DFT results

r2SCAN+rVV10 gives Sr₂Cu intermetallic (space group #62) an atomic volume of 38 Å3/atom.

PET-OMat-S (machine-learned potential) predicts that CoAl₃ intermetallic (space group #194) (+2.25% uniaxial strain along [0001]) has an atomic volume of 14 Å3/atom.

PBEsol gives RuIrNi₃Al₅ intermetallic (space group #99) (+3% biaxial strain in the (001) plane) an atomic volume of 13 Å3/atom.

r2SCAN gives Ti2CN (space group R-3m) an atomic volume of 10 Å3/atom.

r2SCAN+rVV10 gives C₇H₄BrN₃O₂ (space group #14) an atomic volume of 12 Å3/atom.

r2SCAN predicts that K₃CmSb₂O₆ (space group #164) has an atomic volume of 19 Å3/atom.

r2SCAN gives YAg₃Zn₂ intermetallic (space group #194) an atomic volume of 19 Å3/atom.

SOGGA predicts that Fe₂Ga intermetallic (space group #140) has an atomic volume of 12 Å3/atom.